Compound & Space group & Theory & Result \\
\hline
Nb$_{2}$AlSiAs$_{2}$ & No. 115 & r2SCAN & cell volume V 100.5 Å³; number of formula units Z 1 \\
Ba$_{2}$SrSn$_{3}$O$_{9}$ & No. 65 & SevenNet-0 (machine-learned potential) & cell volume V 432.7 Å³; number of atoms in the cell 30 \\
HfZrTiSiO$_{8}$ & No. 3 & PBEsol & cell volume V 142.6 Å³; number of formula units Z 1 \\
PtCoOSe & No. 160 & PBE & cell volume V (hexagonal axes, Z = 3) 170.6 Å³; volume per atom 14.22 Å³ \\
Mg$_{2}$RhAl$_{3}$ & No. 166 & HSE03 & cell volume V (hexagonal axes, Z = 3) 300.7 Å³; volume per atom 16.70 Å³ \\
M-carbon (C) & - & CHGNet 0.3.0 (machine-learned potential) & cell volume V 95.33 Å³; number of atoms in the cell 16 \\
ordered Mg$_{0.5}$Zn$_{0.5}$O & No. 160 & vdW-DF & cell volume V (hexagonal axes, 12 atoms) 153.4 Å³ \\
Au$_{2}$Ge$_{2}$Se$_{5}$ & No. 164 & PET-OMat-S (machine-learned potential) & cell volume V 194.0 Å³; number of formula units Z 1; volume per atom 21.56 Å³ \\
NiHg$_{2}$Al$_{4}$ & No. 63 & PBE & cell volume V (28 atoms) 503.7 Å³; volume per atom 17.99 Å³ \\
MgIrF6 & R-3 & r2SCAN & cell volume V (hexagonal axes) 299.0 Å³; number of formula units Z 3 \\
ZrGa2-type TiAl$_{2}$ & - & EAM (force field) & cell volume V 205.5 Å³; number of atoms in the cell 12 \\
Ca$_{2}$TaN$_{3}$ & No. 12 & PBEsol & cell volume V (Z = 4) 302.6 Å³ \\